Computed values

crystal & space group & method & remark & result \\
\hline
SrLaAsTe & R3m & r²SCAN+rVV10 and r²SCAN & signs depend on the cell's orientation & e$_{15}$ component of the piezoelectric stress tensor -0.16 C m⁻²; e$_{22}$ component of the piezoelectric stress tensor 0.09 C m⁻²; e$_{31}$ component of the piezoelectric stress tensor -0.06 C m⁻²; e$_{33}$ component of the piezoelectric stress tensor 0.08 C m⁻² \\
chalcopyrite MgGeSb$_{2}$ & - & r²SCAN+rVV10 and r²SCAN & signs depend on the cell's orientation & e$_{14}$ component of the piezoelectric stress tensor 0.05 C m⁻²; e$_{36}$ component of the piezoelectric stress tensor -0.02 C m⁻² \\
hilgardite-1A (Ca$_{2}$B$_{5}$O$_{9}$Cl·H$_{2}$O) & - & r²SCAN & signs depend on the cell's orientation & e$_{31}$ component of the piezoelectric stress tensor 0.09 C m⁻²; e$_{32}$ component of the piezoelectric stress tensor 0.01 C m⁻²; e$_{33}$ component of the piezoelectric stress tensor -0.82 C m⁻²; e$_{34}$ component of the piezoelectric stress tensor -0.15 C m⁻²; e$_{35}$ component of the piezoelectric stress tensor 0.04 C m⁻²; e$_{36}$ component of the piezoelectric stress tensor 0.10 C m⁻² \\
ZnGeTeO$_{6}$ & P312 & r²SCAN & signs depend on the cell's orientation & e$_{14}$ component of the piezoelectric stress tensor -0.07 C m⁻²; e$_{22}$ component of the piezoelectric stress tensor 0.01 C m⁻² \\
MgV$_{4}$O$_{8}$ & Pm & r²SCAN+U and HSE06 & signs depend on the cell's orientation & e$_{11}$ component of the piezoelectric stress tensor 0.06 C m⁻²; e$_{12}$ component of the piezoelectric stress tensor -0.50 C m⁻²; e$_{13}$ component of the piezoelectric stress tensor 0.15 C m⁻²; e$_{15}$ component of the piezoelectric stress tensor -0.02 C m⁻²; e$_{24}$ component of the piezoelectric stress tensor -0.13 C m⁻²; e$_{26}$ component of the piezoelectric stress tensor -0.98 C m⁻² \\
BaMg2Ga2N4 & Cm & r²SCAN & signs depend on the cell's orientation & e$_{11}$ component of the piezoelectric stress tensor -0.08 C m⁻²; e$_{12}$ component of the piezoelectric stress tensor 0.31 C m⁻²; e$_{13}$ component of the piezoelectric stress tensor -0.05 C m⁻²; e$_{15}$ component of the piezoelectric stress tensor 0.07 C m⁻²; e$_{24}$ component of the piezoelectric stress tensor -0.14 C m⁻²; e$_{26}$ component of the piezoelectric stress tensor 0.24 C m⁻² \\
SrGeOS$_{2}$ & P2$_{1}$2$_{1}$2$_{1}$ & r²SCAN & signs depend on the cell's orientation & e$_{14}$ component of the piezoelectric stress tensor -0.16 C m⁻²; e$_{25}$ component of the piezoelectric stress tensor -0.07 C m⁻²; e$_{36}$ component of the piezoelectric stress tensor -0.09 C m⁻² \\
La$_{3}$FeGaS$_{7}$ & P6$_{3}$ & r²SCAN and HSE06 & signs depend on the cell's orientation & e$_{14}$ component of the piezoelectric stress tensor 0.08 C m⁻²; e$_{15}$ component of the piezoelectric stress tensor -0.12 C m⁻²; e$_{31}$ component of the piezoelectric stress tensor -0.22 C m⁻²; e$_{33}$ component of the piezoelectric stress tensor 1.71 C m⁻² \\